trigonal MoPdP8 in P-31c, No. 163
functional: r²SCAN
volume of the conventional unit cell (Z = 2): 309.2 Å³

rhombohedral Ga2PAs in R-3m, No. 166
functional: PBEsol
unit cell volume (hexagonal axes): 210.7 Å³
number of formula units Z: 3
volume per atom: 17.56 Å³

cubic K2AgInBr6 in Fm-3m, No. 225
functional: PBEsol
unit cell volume (Z = 4): 1268 Å³

Sr15Co8SnNb8O48 in C2
functional: r2SCAN+U
unit-cell volume (160 atoms): 1880 Å³
volume per atom: 11.75 Å³

hexagonal Co6PtNi in P-6m2, No. 187
functional: EAM (force field)
unit-cell volume: 90.81 Å³
number of formula units Z: 1
volume per atom: 11.35 Å³

hexagonal Ti3Pt3GeSi2 in P-62m, No. 189
functional: PET-OMat-S (machine-learned potential)
cell volume V (Z = 1): 139.0 Å³
volume per atom: 15.44 Å³

La2S3 in Pnma
functional: r²SCAN
unit cell volume: 505.4 Å³
number of atoms in the cell: 20
volume per atom: 25.27 Å³

rhombohedral ordered AuAl0.5Ga0.5O2 in R-3m, No. 166
functional: r²SCAN
cell volume V (hexagonal axes, 24 atoms): 277.8 Å³

L12 TaAl3
functional: OFR2
cell volume: 62.14 Å³
number of formula units Z: 1

orthorhombic YFeO3 in Pnma
functional: LDA
conventional cell volume: 196.2 Å³
number of formula units Z: 4

hexagonal LaFeNi4 in P-6m2, No. 187
functional: MACE-MPA-0 (machine-learned potential)
unit cell volume: 88.15 Å³
number of atoms in the cell: 6

monoclinic CuGa2VN4 in Pc, No. 7
functional: r²SCAN
unit cell volume (Z = 2): 179.7 Å³

cubic Be3ZnSe4 in P-43m, No. 215
functional: r²SCAN
volume of the conventional unit cell (8 atoms): 148.4 Å³

trigonal Co3PdAg5Sn3 in P3m1, No. 156
functional: MACE-MPA-0 (machine-learned potential)
unit cell volume (12 atoms): 203.5 Å³

orthorhombic ordered In0.5Al0.5Cl2 in Pnma, No. 62
functional: r²SCAN
unit cell volume: 714.5 Å³
number of atoms in the cell: 24

monoclinic BaInF5 in C2/c, No. 15
functional: r²SCAN
unit-cell volume: 555.8 Å³
number of formula units Z: 4

monoclinic Mn2PCl in Cm, No. 8
functional: PBEsol
unit cell volume: 115.0 Å³
number of atoms in the cell: 8

monoclinic Rh2Si3Bi in P2_1/m, No. 11
functional: r²SCAN
volume of the unit cell: 863.0 Å³
number of formula units Z: 8

Ga2Sn2S5 in Pna21
functional: B3LYP
conventional cell volume: 962.6 Å³
number of formula units Z: 4

trigonal BaSb2O6 in P-31m, No. 162
functional: r2SCAN+rVV10
unit-cell volume: 140.7 Å³
number of formula units Z: 1

AgAuIn2O4 in P-6m2
functional: PBEsol
volume of the unit cell (8 atoms): 117.1 Å³

trigonal Ti3S4Te2 in P-3m1, No. 164
functional: PBE+D3(BJ)
cell volume: 181.0 Å³
number of atoms in the cell: 9

FeSi-type ReSi
functional: r²SCAN
unit cell volume: 108.4 Å³
number of atoms in the cell: 8
volume per atom: 13.55 Å³

RhPtAs in Pnma
functional: r²SCAN
volume of the unit cell (12 atoms): 186.1 Å³